Calculated properties

HSE gives Cs2Ba2U2O9 (space group P-3m1, #164) a calculated least direct gap of 3.74 eV.